Simulation summary

Within r2SCAN, Ti2RuO6 (Pmma, no. 51) is found to have an atomic volume of 10.5 Å3/atom. Al incorporated on the Zn sublattice in ordered Cd0.5Zn0.5Te (P3m1, no. 156) (defect formation energy minimized over growth conditions) was studied in r2SCAN+rVV10 with HSE06 band edges, where its formation energy with the Fermi level at midgap equals 0.13 eV. The Be 1s core level of Zn3BeTe4 (P-43m, no. 215) was studied in HSE06, where its core-level-to-VBM binding energy difference equals 112.43 eV. Within r2SCAN, Sr15Pd5O24 (C2) is found to have a hole eff. mass (a direction) of 16 m_0. La2SiP (Cmcm, no. 63) was studied in r2SCAN+rVV10, where its orbital-resolved DOS at EF for La 5d (eV⁻¹ per La atom) equals 0.66, its orbital-resolved DOS at EF for La 4f (eV⁻¹ per La atom) equals 0.043, its orbital-resolved DOS at EF for Si 3p (eV⁻¹ per Si atom) equals 0.13 and its orbital-resolved DOS at EF for P 3p (eV⁻¹ per P atom) equals 0.049. ordered Mg0.75Zn0.25O (I4/mmm, no. 139) was studied in r2SCAN+rVV10, where its ΔHf equals -2.67 eV per atom. Holes in SrSnSiO5 (C2/c) was studied in HSE06 + SOC, where its maximum power factor per unit relaxation time (PF/τ) at room temperature equals 15 ×10¹⁰ W/(m K² s), its maximum power factor per unit relaxation time (PF/τ) at 600 K equals 23 ×10¹⁰ W/(m K² s) and its maximum power factor per unit relaxation time (PF/τ) at 900 K equals 26 ×10¹⁰ W/(m K² s). praseodymium formate (Pr(HCO2)3) (R3m, no. 160) was studied in r2SCAN, where its modulus of rigidity equals 31.6 GPa, its tensile modulus equals 84.0 GPa, its Poisson's ratio σ equals 0.33, its theoretical density equals 3.40 g/cm^3, its incompressibility K equals 80.6 GPa and its universal anisotropy factor AU equals 0.48.